DFT results

Crystal  Symmetry  Theory  High-frequency dielectric constant ε∞ (r2SCAN)
NaSi₂BO₆  P1  r²SCAN  2.38
Tl₂InBr₃  Cmcm  r²SCAN  5.92
BiSI (bismuth thioiodide)  Pmmn  r²SCAN  9.99
K₂NiS₂  Immm  r²SCAN  5.12
PbIF (lead fluoride iodide)  P4/nmm  r²SCAN  5.47
Cs₂MgSiO₄  I-4  r²SCAN  2.96
Mg7HgTa4O18  P3  r²SCAN  3.88
palmierite-type strontium orthovanadate  -  r²SCAN  3.59